Compound  Space group  Case  Functional  Remark  Result
tetragonal NaHg2GaTe4  I-42m  face: (0 0 1)  r²SCAN+rVV10  with most of the surface rearranged  mean surface energy of the equilibrium morphology 0.26 J/m^2; Wulff area fraction of the main facet family 48 %; equilibrium crystal shape (ECS) flatness 1.33; elongation of the equilibrium morphology 1; equilibrium morphology sphericity 0.90; formation energy E_f of 5 nm NPs -0.332 eV per atom
Ba4Bi6O19  I23  -  r2SCAN  with most of the surface rearranged  mean surface energy of the equilibrium morphology 0.81 J/m^2; equilibrium crystal shape (ECS) flatness 1; elongation of the equilibrium morphology 1; equilibrium morphology sphericity 0.95; formation energy E_f of 5 nm NPs -1.507 eV per atom
monoclinic VBO4  P21/c  -  r2SCAN  -  mean surface energy of the equilibrium morphology 0.35 J/m^2; Wulff area fraction of the main facet family 24 %; equilibrium crystal shape (ECS) flatness 1.05; elongation of the equilibrium morphology 1.09; equilibrium morphology sphericity 0.89; formation energy E_f of 5 nm NPs -2.452 eV per atom
rhombohedral TlAuO2  R-3m  -  PBEsol  -  mean surface energy of the equilibrium morphology 0.502 J/m^2; Wulff area fraction of the main facet family 77 %; equilibrium crystal shape (ECS) flatness 1; elongation of the equilibrium morphology 1.73; equilibrium morphology sphericity 0.83; formation energy E_f of 5 nm NPs -0.351 eV per atom
monoclinic InGaTa4Te4  C2/m  -  r2SCAN  -  mean surface energy of the equilibrium morphology 0.13 J/m^2; Wulff area fraction of the main facet family 50 %; equilibrium crystal shape (ECS) flatness 1.63; elongation of the equilibrium morphology 8.56; equilibrium morphology sphericity 0.54; formation energy E_f of 5 nm NPs -0.332 eV per atom
rhombohedral K5Cr8S16  R-3m  -  r2SCAN  -  mean surface energy of the equilibrium morphology 0.25 J/m^2; Wulff area fraction of the main facet family 48 %; equilibrium crystal shape (ECS) flatness 2.14; elongation of the equilibrium morphology 1; formation energy E_f of 5 nm NPs -1.035 eV per atom
CaF2-type PtAl2  -  -  r2SCAN  -  mean surface energy of the equilibrium morphology 1.39 J/m^2; equilibrium crystal shape (ECS) flatness 1; elongation of the equilibrium morphology 1; equilibrium morphology sphericity 0.93; formation energy E_f of 5 nm NPs -0.774 eV per atom
monoclinic Hf5Sn2  C2/m  -  r2SCAN  -  mean surface energy of the equilibrium morphology 1.56 J/m^2; equilibrium crystal shape (ECS) flatness 1.04; elongation of the equilibrium morphology 1.02; equilibrium morphology sphericity 0.93; formation energy E_f of 5 nm NPs -0.007 eV per atom
monoclinic V8O15  C2/m  -  r2SCAN  -  mean surface energy of the equilibrium morphology 0.59 J/m^2; Wulff area fraction of the main facet family 44 %; equilibrium crystal shape (ECS) flatness 1.64; elongation of the equilibrium morphology 1.02; formation energy E_f of 5 nm NPs -2.506 eV per atom
tetragonal Na2ZnSiSe4  P4/nbm  -  r²SCAN+rVV10  -  mean surface energy of the equilibrium morphology 0.36 J/m^2; Wulff area fraction of the main facet family 31 %; equilibrium crystal shape (ECS) flatness 1; elongation of the equilibrium morphology 2.29; equilibrium morphology sphericity 0.88; formation energy E_f of 5 nm NPs -0.845 eV per atom
monoclinic Rh5Pt2  C2/m  -  r2SCAN  -  mean surface energy of the equilibrium morphology 2.19 J/m^2; Wulff area fraction of the main facet family 36 %; equilibrium crystal shape (ECS) flatness 1; elongation of the equilibrium morphology 1.01; equilibrium morphology sphericity 0.92; formation energy E_f of 5 nm NPs 0.228 eV per atom
tetragonal HfGeO4  I41/amd  -  r2SCAN  -  mean surface energy of the equilibrium morphology 1.25 J/m^2; Wulff area fraction of the main facet family 53 %; equilibrium crystal shape (ECS) flatness 1; elongation of the equilibrium morphology 1.568; equilibrium morphology sphericity 0.87; formation energy E_f of 5 nm NPs -2.683 eV per atom